Calculated properties

AlCu₂Ba (C2/m)
functional: r²SCAN
cell volume: 183.3 Å³
number of formula units Z: 2

SrCs₂SiS₄ (I-42m)
functional: r²SCAN
cell volume: 501.9 Å³
number of atoms in the cell: 16
volume per atom: 31.37 Å³

TaCrN₂ (R-3m)
functional: r²SCAN
cell volume (hexagonal axes): 117.7 Å³
number of atoms in the cell: 12

GaAlAsBi (R3m)
functional: PET-OMat-S (machine-learned potential)
cell volume (hexagonal axes, 12 atoms): 344.1 Å³

Pd₃Pt₅ (R-3m)
functional: MS0
cell volume (hexagonal axes, Z = 3): 350.1 Å³

WMo2S2Se4 (Cm)
functional: HSE06+D3
cell volume (18 atoms): 349.5 Å³

Al₃Au₂PtTi₂Hf (Amm2)
functional: TM
cell volume (Z = 2): 301.3 Å³
volume per atom: 16.74 Å³

Ga₃In₂BN₆ (P3m1)
functional: GFN1-xTB (tight binding)
cell volume (Z = 1): 155.0 Å³
volume per atom: 12.92 Å³